Computed values

Ca5Al6O14 (space group Cmc21) (at 600 K) was studied in DFT (r2SCAN), where its intragranular κ_lat along the a axis (grain size 100 nm) equals 2.1 W/(m K), its κL along b in a single 100 nm grain equals 2.0 W/(m K) and its c-axis lattice thermal conductivity of a single 100 nm grain equals 1.7 W/(m K).
Within DFT (r2SCAN), PdGaTeO₆ (space group C2/c) (temperature: 600 K) is found to have an intragranular κ_lat along the a axis (grain size 100 nm) of 4.8 W/(m K), a κL along b in a single 100 nm grain of 4.6 W/(m K) and a c-axis lattice thermal conductivity of a single 100 nm grain of 3.8 W/(m K).
Within DFT (r2SCAN), MgTiNi₂Bi₂ (space group I4̄2d) (temperature: 600 K) is found to have an intragranular κ_lat along the a axis (grain size 100 nm) of 2.4 W/(m K), a κL along b in a single 100 nm grain of 2.4 W/(m K) and a c-axis lattice thermal conductivity of a single 100 nm grain of 2.3 W/(m K).
BeZnGe₂As₄ (space group I4̄) (temperature: 300 K) was studied in DFT (r2SCAN), where its intragranular κ_lat along the a axis (grain size 100 nm) equals 10 W/(m K), its κL along b in a single 100 nm grain equals 10 W/(m K) and its c-axis lattice thermal conductivity of a single 100 nm grain equals 7.9 W/(m K).
Zn3Al2S6 (space group R3) (at 600 K) was studied in DFT (r2SCAN), where its intragranular κ_lat along the a axis (grain size 100 nm) equals 2.8 W/(m K), its κL along b in a single 100 nm grain equals 2.8 W/(m K) and its c-axis lattice thermal conductivity of a single 100 nm grain equals 2.4 W/(m K).
SrGa₂Te₂Se₂ (space group Cccm) (temperature: 600 K) was studied in r2SCAN+rVV10, where its intragranular κ_lat along the a axis (grain size 100 nm) equals 1.1 W/(m K), its κL along b in a single 100 nm grain equals 0.57 W/(m K) and its c-axis lattice thermal conductivity of a single 100 nm grain equals 0.47 W/(m K).
Within DFT (r2SCAN), AgSiF₆ (space group P1̄) (temperature: 300 K) is found to have an intragranular κ_lat along the a axis (grain size 100 nm) of 3.1 W/(m K), a κL along b in a single 100 nm grain of 2.2 W/(m K) and a c-axis lattice thermal conductivity of a single 100 nm grain of 3.5 W/(m K).
Within r2SCAN+U, ZnCr₂O₆ (space group C2/m) (temperature: 300 K) is found to have an intragranular κ_lat along the a axis (grain size 100 nm) of 1.4 W/(m K), a κL along b in a single 100 nm grain of 2.2 W/(m K) and a c-axis lattice thermal conductivity of a single 100 nm grain of 2.0 W/(m K).
Within r2SCAN+rVV10, CsPr₂Ag₃Te₅ (space group Cmcm) (temperature: 300 K) is found to have an intragranular κ_lat along the a axis (grain size 100 nm) of 0.77 W/(m K), a κL along b in a single 100 nm grain of 0.42 W/(m K) and a c-axis lattice thermal conductivity of a single 100 nm grain of 0.56 W/(m K).
Within DFT (r2SCAN), YAlIrO₆ (space group P3̄1c) (temperature: 300 K) is found to have an intragranular κ_lat along the a axis (grain size 100 nm) of 6.1 W/(m K), a κL along b in a single 100 nm grain of 6.1 W/(m K) and a c-axis lattice thermal conductivity of a single 100 nm grain of 4.5 W/(m K).
Within r2SCAN+rVV10, AgAlSnSe₄ (space group I4̄) (temperature: 600 K) is found to have an intragranular κ_lat along the a axis (grain size 100 nm) of 0.66 W/(m K), a κL along b in a single 100 nm grain of 0.66 W/(m K) and a c-axis lattice thermal conductivity of a single 100 nm grain of 0.76 W/(m K).
VP₂O₇ (space group C2/c) (temperature: 300 K) was studied in r2SCAN+U, where its intragranular κ_lat along the a axis (grain size 100 nm) equals 4.7 W/(m K), its κL along b in a single 100 nm grain equals 4.7 W/(m K) and its c-axis lattice thermal conductivity of a single 100 nm grain equals 4.9 W/(m K).
perovskite NdRhO3 (space group Pnma) (at 600 K) was studied in DFT (r2SCAN), where its intragranular κ_lat along the a axis (grain size 100 nm) equals 3.3 W/(m K), its κL along b in a single 100 nm grain equals 3.0 W/(m K) and its c-axis lattice thermal conductivity of a single 100 nm grain equals 2.8 W/(m K).
Sc₃C₄ (space group P4/mnc) (temperature: 300 K) was studied in DFT (r2SCAN) (remark: metallic, and in good metals electrons carry most of the heat; the lattice part leaves out scattering by electrons, so may be too high), where its intragranular κ_lat along the a axis (grain size 100 nm) equals 5.7 W/(m K), its κL along b in a single 100 nm grain equals 5.7 W/(m K) and its c-axis lattice thermal conductivity of a single 100 nm grain equals 3.4 W/(m K).
Within DFT (r2SCAN), MgSnN2 (space group Pna21) (at 600 K) is found to have an intragranular κ_lat along the a axis (grain size 100 nm) of 8.1 W/(m K), a κL along b in a single 100 nm grain of 7.9 W/(m K) and a c-axis lattice thermal conductivity of a single 100 nm grain of 10 W/(m K).
Within DFT (r2SCAN), NaScP₂S₆ (space group Fdd2) (temperature: 600 K) is found to have an intragranular κ_lat along the a axis (grain size 100 nm) of 0.43 W/(m K), a κL along b in a single 100 nm grain of 0.67 W/(m K) and a c-axis lattice thermal conductivity of a single 100 nm grain of 0.90 W/(m K).
Within r2SCAN+rVV10, Ag₃Bi₃MnSe₈ (space group R3̄m) (temperature: 300 K) (remark: metallic, and in good metals electrons carry most of the heat; the lattice part leaves out scattering by electrons, so may be too high) is found to have an intragranular κ_lat along the a axis (grain size 100 nm) of 0.89 W/(m K), a κL along b in a single 100 nm grain of 0.89 W/(m K) and a c-axis lattice thermal conductivity of a single 100 nm grain of 0.64 W/(m K).
Ca₅SnSe₆ (space group C2/m) (temperature: 600 K) was studied in r2SCAN+rVV10, where its intragranular κ_lat along the a axis (grain size 100 nm) equals 1.8 W/(m K), its κL along b in a single 100 nm grain equals 1.6 W/(m K) and its c-axis lattice thermal conductivity of a single 100 nm grain equals 1.8 W/(m K).
Within r2SCAN+rVV10, Cu₂CrS₄ (space group I4̄2m) (temperature: 600 K) is found to have an intragranular κ_lat along the a axis (grain size 100 nm) of 4.0 W/(m K), a κL along b in a single 100 nm grain of 4.0 W/(m K) and a c-axis lattice thermal conductivity of a single 100 nm grain of 0.64 W/(m K).
Within r2SCAN+rVV10, SnP₂S₆ (space group R3) (temperature: 600 K) is found to have an intragranular κ_lat along the a axis (grain size 100 nm) of 2.4 W/(m K), a κL along b in a single 100 nm grain of 2.4 W/(m K) and a c-axis lattice thermal conductivity of a single 100 nm grain of 0.52 W/(m K).
MnPS3 (space group R-3) (at 300 K) was studied in r2SCAN+rVV10, where its intragranular κ_lat along the a axis (grain size 100 nm) equals 4.1 W/(m K), its κL along b in a single 100 nm grain equals 4.1 W/(m K) and its c-axis lattice thermal conductivity of a single 100 nm grain equals 0.79 W/(m K).